Calculated properties

SnMgAsP (#24), V_Sn / r2SCAN+rVV10 with HSE06 band edges (remark: further charges may be stable) / ZPL (e⁻ capture at q = +1): 1.37 eV / relaxation energy for electron capture in charge state +1: 0.46 eV / mean phonon energy ħω for electron capture at q = +1: 20 meV / lower limit on the Huang–Rhys factor for electron capture by a center of charge +1: 23.4 / classical NMP barrier (e⁻ capture, initial charge state +1): 0.44 eV / free-to-bound emission peak (radiative electron capture, initial q = +1): 0.90 eV
WKSbO6 (#46), temperature: 300, mass of: K, mass: 204.4 / Boltzmann equation in r2SCAN, with K's mass set to 204.4 / share of κ_lat due to interband phonon tunnelling at 300 K (r2SCAN, Boltzmann equation, mass substitution on one element): 19.23 % / r2SCAN BTE 4ph share of heat-carrying phonon scattering at T = 300 K with mass substitution on one element: 9.0 % / Λ50 at 300 K (phonon BTE, r2SCAN, mass of one element changed): 3.9 nm / r2SCAN phonon thermal conductivity in the a direction at 300 K from Boltzmann transport theory with one element's mass artificially altered: 2.18 W/m·K / b-direction κph at 300 K from the Peierls–Boltzmann equation at the r²SCAN level, with one element assigned a different atomic mass: 1.86 W/m·K / κL along c at 300 K (r2SCAN BTE, mass of one atomic species changed): 1.60 W/m·K
Sn7La3 (#65) / PBEsol + SOC / Eliashberg coupling constant λ: 0.63 / proportion of the total e-ph coupling strength λ carried by the three lowest-lying branches: 20 % / Tc: 1.9 K / anisotropic superconducting transition temperature: 2.0 K / Tc (McMillan): 2.1 K / Tc (Allen-Dynes): 2.1 K
HoIn3 (Pm-3m) / r2SCAN / Ho-5d N(EF) per eV per Ho atom: 0.55 / In-5s N(EF) per eV per In atom: 0.14 / In-5p N(EF) per eV per In atom: 0.28